Simulation summary

We ran DFT-r2SCAN on Mn5Co (Cmmm, orthorhombic) and found that its mean E_vac for a set of vacancies is 1.01 eV.

We ran DFT-r2SCAN on Ca3Ir4Si4 (I-43m) and found that its mean E_vac for a set of vacancies is 2.04 eV.

When LiCu2Sn (P63/mmc) is calculated with DFT-r2SCAN, the mean E_vac for a set of vacancies is 0.74 eV.

We ran DFT-r2SCAN on YIn2Sn (P4/mmm, tetragonal) and found that its mean E_vac for a set of vacancies is 0.55 eV.

We ran DFT-r2SCAN on Fe2Co2Al7 (C2/m, monoclinic) and found that its mean E_vac for a set of vacancies is 1.04 eV.

When Nb2Si (I4/mcm) is calculated with DFT-r2SCAN, the mean E_vac for a set of vacancies is 2.78 eV.